Calculated properties

| formula | space group | case | method | remark | result |
|---|---|---|---|---|---|
| Sr5Bi3F | No. 140 | electron carriers | r²SCAN+SOC | The undoped crystal's own electrons and holes change the coefficient by 10 μV/K or more up to 10¹⁸ per cm³ at 300 K, up to 10¹⁹ at 600 K and up to 10²⁰ at 900 K, and the second set's often at heavier doping and lower temperature too. Those values, of which some even have their sign reversed, hang on the gap, and on giving electrons and holes the same relaxation time. r2SCAN usually makes a gap too narrow. HSE06 gives these bands a gap of 0.01 eV | Seebeck coefficient S at T = 600 K and doping concentration 1e+18 cm⁻³ -32 μV/K; Seebeck coefficient S at T = 600 K and doping concentration 1e+19 cm⁻³ -171 μV/K; Seebeck coefficient S at T = 600 K and doping concentration 1e+20 cm⁻³ -153 μV/K; Seebeck coefficient S at T = 600 K and doping concentration 1e+21 cm⁻³ -55 μV/K |
| indium(I) iodide (InI) | No. 63 | mobile holes (h⁺) | HSE06+SOC | - | Seebeck coefficient S at T = 600 K and doping concentration 1e+18 cm⁻³ 514 μV/K; Seebeck coefficient S at T = 600 K and doping concentration 1e+19 cm⁻³ 320 μV/K; Seebeck coefficient S at T = 600 K and doping concentration 1e+20 cm⁻³ 153 μV/K; Seebeck coefficient S at T = 600 K and doping concentration 1e+21 cm⁻³ 46 μV/K |
| trirutile-type magnesium bismuthate | - | mobile holes (h⁺) | r²SCAN+SOC | The undoped crystal's own electrons and holes change the coefficient by 10 μV/K or more up to 10¹⁹ per cm³ at 300 K, up to 10²⁰ at 600 K and up to 10²⁰ at 900 K, and the second set's often at heavier doping and lower temperature too. Those values, of which some even have their sign reversed, hang on the gap, and on giving electrons and holes the same relaxation time. r2SCAN usually makes a gap too narrow. HSE06 gives these bands a gap of 1.09 eV | Seebeck coefficient S at T = 600 K and doping concentration 1e+18 cm⁻³ -140 μV/K; Seebeck coefficient S at T = 600 K and doping concentration 1e+19 cm⁻³ -62 μV/K; Seebeck coefficient S at T = 600 K and doping concentration 1e+20 cm⁻³ 228 μV/K; Seebeck coefficient S at T = 600 K and doping concentration 1e+21 cm⁻³ 103 μV/K |
| Y2ScIn3Te6 | C2/m | holes | HSE06+SOC | - | Seebeck coefficient S at T = 600 K and doping concentration 1e+18 cm⁻³ 14 μV/K; Seebeck coefficient S at T = 600 K and doping concentration 1e+19 cm⁻³ 40 μV/K; Seebeck coefficient S at T = 600 K and doping concentration 1e+20 cm⁻³ 48 μV/K |
| strontium nitride hydride (Sr2NH) | No. 166 | mobile holes (h⁺) | r²SCAN+SOC | The holes are so heavy that they may hop rather than move in bands, which the calculation assumes | Seebeck coefficient S at T = 600 K and doping concentration 1e+18 cm⁻³ 942 μV/K; Seebeck coefficient S at T = 600 K and doping concentration 1e+19 cm⁻³ 744 μV/K; Seebeck coefficient S at T = 600 K and doping concentration 1e+20 cm⁻³ 545 μV/K; Seebeck coefficient S at T = 600 K and doping concentration 1e+21 cm⁻³ 347 μV/K |
| Y2Ru3Ge5 | Ibam | holes | r²SCAN+SOC | The undoped crystal's own electrons and holes change the coefficient by 10 μV/K or more up to 10²⁰ per cm³ at 300 K, up to 10²¹ at 600 K and up to 10²¹ at 900 K, and the second set's often at heavier doping and lower temperature too. Those values hang on the overlap, and on giving electrons and holes the same relaxation time. HSE06 gives these bands no gap | Seebeck coefficient S at T = 600 K and doping concentration 1e+18 cm⁻³ 9 μV/K; Seebeck coefficient S at T = 600 K and doping concentration 1e+19 cm⁻³ 10 μV/K; Seebeck coefficient S at T = 600 K and doping concentration 1e+20 cm⁻³ 14 μV/K; Seebeck coefficient S at T = 600 K and doping concentration 1e+21 cm⁻³ 29 μV/K |
| rutile SnO2 | P42/mnm | electrons | HSE06+SOC | - | Seebeck coefficient S at T = 600 K and doping concentration 1e+18 cm⁻³ -395 μV/K; Seebeck coefficient S at T = 600 K and doping concentration 1e+19 cm⁻³ -205 μV/K; Seebeck coefficient S at T = 600 K and doping concentration 1e+20 cm⁻³ -66 μV/K |
| Sr6SbP3 | P21/m | holes | HSE06+SOC | - | Seebeck coefficient S at T = 600 K and doping concentration 1e+18 cm⁻³ 628 μV/K; Seebeck coefficient S at T = 600 K and doping concentration 1e+19 cm⁻³ 430 μV/K; Seebeck coefficient S at T = 600 K and doping concentration 1e+20 cm⁻³ 230 μV/K; Seebeck coefficient S at T = 600 K and doping concentration 1e+21 cm⁻³ 14 μV/K |